Computed values

[r²SCAN] tetragonal YCo4Al8 in I4/mmm, #139: unit cell volume = 366.6 Å³, number of formula units Z = 2